First-principles data

At the r²SCAN level, Mg<sub>3</sub>TiO<sub>5</sub> in P-1 shows an E<sub>form</sub> of -3.1 eV per atom. According to HSE, TiZrGeSe<sub>6</sub> in R3 (remark: doubtful: it includes the strain energy of another functional's geometry) has an E<sub>form</sub> of -0.9 eV per atom. According to r²SCAN, Y<sub>2</sub>MgAl<sub>2</sub> in P4/mbm has an E<sub>form</sub> of -0.4 eV per atom. According to PET-MAD-S 1.6 (machine-learned potential), CsHF in C2/m has an E<sub>form</sub> of -1.9 eV per atom. According to LDA, CaPb<sub>2</sub>Br<sub>6</sub> in C2/m (remark: doubtful: it includes the strain energy of another functional's geometry) has an E<sub>form</sub> of -1.6 eV per atom. According to r²SCAN, Ta<sub>6</sub>NbRu<sub>5</sub> in Immm has an E<sub>form</sub> of -0.4 eV per atom. According to r²SCAN, EuOs<sub>4</sub>B<sub>4</sub> in P4<sub>2</sub>/n has an E<sub>form</sub> of -0.4 eV per atom. At the r²SCAN level, LaIrF<sub>6</sub> in P-31c shows an E<sub>form</sub> of -2.9 eV per atom. According to r²SCAN, Eu<sub>2</sub>Co<sub>2</sub>GeC in Immm has an E<sub>form</sub> of -0.3 eV per atom. At the r²SCAN+rVV10 level, Ra<sub>2</sub>Ag<sub>3</sub>CuSn<sub>2</sub>S<sub>8</sub> in P1 shows an E<sub>form</sub> of -0.9 eV per atom. According to WC, SrMo<sub>2</sub>O<sub>4</sub> in I4<sub>1</sub>/amd (remark: doubtful: it includes the strain energy of another functional's geometry) has an E<sub>form</sub> of -2.0 eV per atom. At the rSCAN level, Co<sub>2</sub>PtNiSi<sub>2</sub> in P-4m2 shows an E<sub>form</sub> of -0.4 eV per atom. According to OFR2, Zr<sub>6</sub>NiInGa in P-6 has an E<sub>form</sub> of -0.4 eV per atom. At the r²SCAN level, ZnInGa6 in P4/mmm shows an E<sub>form</sub> of 0.1 eV per atom. According to r²SCAN+rVV10, LiTl2CdBr5 in Cmc21 has an E<sub>form</sub> of -1.2 eV per atom. At the r²SCAN level, LaIrP in I4<sub>1</sub>md shows an E<sub>form</sub> of -1.3 eV per atom. According to r²SCAN, NbCuSi in P4/nmm has an E<sub>form</sub> of -0.5 eV per atom. At the rVV10 level, La4Bi3Te in P2/c (remark: doubtful: it includes the strain energy of another functional's geometry) shows an E<sub>form</sub> of -1.2 eV per atom. At the rev-vdW-DF2 level, germanium disulfide (GeS<sub>2</sub>) in P3<sub>1</sub>21 shows an E<sub>form</sub> of -0.3 eV per atom. In experiments on GeS2 (phase not stated), the formation enthalpy is -125.4 kJ/mol (298 K). At the revPBE level, Ti<sub>2</sub>GaN in P6<sub>3</sub>/mmc shows an E<sub>form</sub> of -1.1 eV per atom. At the r²SCAN level, TaPt<sub>9</sub>Sn<sub>2</sub> in P4/mmm shows an E<sub>form</sub> of -0.5 eV per atom. At the PBEsol+D3(BJ) level, Cs<sub>4</sub>SiCN<sub>4</sub> in C2/m (remark: doubtful: it includes the strain energy of another functional's geometry) shows an E<sub>form</sub> of -0.5 eV per atom. According to r²SCAN, AgZn4In in F-43m has an E<sub>form</sub> of 0.0 eV per atom. At the r²SCAN level, Sm-type gadolinium shows an E<sub>form</sub> of 0.0 eV per atom. At the r²SCAN level, RhRuO4 in Cmmm shows an E<sub>form</sub> of -1.1 eV per atom. According to r²SCAN, Ta5Sb4 in I4/m has an E<sub>form</sub> of -0.2 eV per atom. At the MACE-MPA-0 (machine-learned potential) level, silver gallium oxide (AgGaO<sub>2</sub>) in P3m1 shows an E<sub>form</sub> of -1.3 eV per atom. According to r²SCAN, BaZn<sub>2</sub>Ge<sub>2</sub> in I4/mmm has an E<sub>form</sub> of -0.4 eV per atom. At the r²SCAN level, Ag<sub>2</sub>Cu<sub>4</sub>AsPS<sub>8</sub> in Pm shows an E<sub>form</sub> of -0.3 eV per atom. According to r²SCAN, Hf2CuAl in Amm2 has an E<sub>form</sub> of -0.3 eV per atom. At the HSE level, SnNbO<sub>3</sub>F in Cc shows an E<sub>form</sub> of -2.4 eV per atom. At the r²SCAN level, ScTaRu2 in Fm-3m shows an E<sub>form</sub> of -0.7 eV per atom.